Calculated properties

r²SCAN run on CaO₃Sn in R-3, No. 148, neutral Vac(O) center, O-rich chemical potentials finished: E_f (unrelaxed) = 5.15 eV, ΔM_tot = 0.0 Bohr magnetons
PBEsol run on Fe₂IrRh₆ in C2/m, No. 12 finished: volume per atom = 13.2 Å³/atom
r2SCAN+rVV10 run on TmTl(110) on tetragonal yttrium disilicide (001) finished: ideal work of separation (W_sep) = 1.86 J m⁻², d_min (film–substrate) = 2.66 Å, Φ(TmTl) − Φ(YSi₂) = -0.55 eV
r2SCAN+rVV10 run on actinium dihydride (110) on calcium orthostannate (010) finished: d_min (film–substrate) = 1.96 Å, interface dipole Δ = -2.51 eV
r2SCAN+rVV10 run on Cs₃SbTe₄ in Pnma, No. 62, (010) slab finished: surface energy γ = 0.22 J m⁻²
HSE06 run on IrNi₃Sn₄Sr₂ in P-4m2, No. 115, Pd(Ni) center (4-fold site), sublattice concentration 1/12 finished: substitution energy = -1.16 eV
DD-RSH-CAM run on Cd₇MgO₈ in P3m1, No. 156, Vac(O) center, Wyck. 1b, frac. coords. 1/3 2/3 0.89 (remark: further charges may be stable) finished: charge-state transition level (2+/0) referenced to the VBM = 1.76 eV, charge-state transition level (2+/0) under the CBM = 0.45 eV
r2SCAN+DMFT at 600 K run on O₄RuSr in I4₁/a, No. 88 finished: share of the density of states projected onto magnetic ions at the poorer edge of that gap = 46 %
r²SCAN run on NiPd₄Pt₄ in I4/mmm, No. 139 finished: μ_Ni = 1.14 Bohr magnetons, μ_Pd = 0.37 Bohr magnetons, μ_Pt = 0.47 Bohr magnetons
r²SCAN run on K₂NpO₆Sb in Fm-3m, No. 225 finished: energy above the convex hull = 15 meV per atom, cohesive energy of the solid = 4.95 eV atom⁻¹, density = 6.28 g/cc, ΔEf with SOC = -2.395 eV atom⁻¹
r²SCAN run on Al₂AuCu₆ in P-1, No. 2 finished: L* = 81, color coordinate a* = 18, CIELAB b* = 9, C* = 20
PBEsol run on HfO₄Zr in I-4m2, No. 119, (001) biaxial strain, ε = -0.75% finished: min. optical phonon freq. at Γ (imag. as negative) = 120.6 cm^-1, directionally averaged lattice thermal conductivity κL at 300 K = 11.69 W/mK, lattice contribution to the thermal conductivity normal to the c axis at 300 K = 14.66 W/mK, c-axis phonon thermal conductivity κph at T = 300 K = 5.739 W/mK, lattice thermal conductivity (κxx + κyy + κzz)/3 at 300 K with one isotope per element = 11.76 W/mK